## CaZn2As2 (space group P-3m1)
r²SCANh results
total spin moment: 0.00 μB/formula unit